{"formula": "BaNb2O6", "sg": "C2221", "case": "(110) surface, ending in 2 O over Ba", "xc": "DFT-r2SCAN", "calculated gap at face [eV]": 3.20}
{"formula": "ZnCaSbF", "sg": "P4/nmm", "case": "(100) surface, terminated by ZnCaSbF over ZnCaSbF", "xc": "DFT-r2SCAN", "calculated gap at face [eV]": 0.16}